DFT-HSE06 predicts that MgZnO2 (#123) has an average volume per atom of 9.5 Å³/atom.